compound, symmetry, theory, remark, result
elpasolite Rb2KGaF6, Fm-3m, r2SCAN meta-GGA, -, magnetic moment per formula unit 0.00 μB
MgSe, P2/m, r²SCAN+rVV10, -, total magnetic moment 0.00 μB/formula unit
Co4MnLiSi2, "I4_1/amd, tetragonal", r2SCAN meta-GGA, -, net magnetic moment 4.97 μB per formula unit
PuGa, I4/mmm, TM, another spin order may be lower, magnetic moment 5.44 μB/formula unit
MnCa6O8, "Fm-3m, cubic", r2SCAN meta-GGA, -, total spin moment per formula unit 0.00 μB
NiCo2Fe, "P4/mmm, tetragonal", GGA-PBEsol, -, total spin moment 6.42 μB per formula unit
Cr2VTi3N6, "C2/m, monoclinic", GGA-PBEsol, doubtful; another spin order may be lower, total magnetic moment per formula unit 2.18 μB
HgZr3O, "Pm-3m, cubic", r²SCAN+rVV10, the magnetic order is undecided, magnetic moment per formula unit 0.00 μB
zinc-blende ZnO, -, r²SCAN+rVV10, -, total spin moment 0.00 μB/formula unit
BaAsH, "Cmcm, orthorhombic", r2SCAN meta-GGA, -, magnetic moment 0.00 μB/formula unit
Fe2PtNi, Pmm2, WC, another spin order may be lower, magnetic moment per formula unit 6.18 μB
Heusler SnMnNi2, "Fm-3m, cubic", GGA-PBE, -, magnetic moment per formula unit 4.06 μB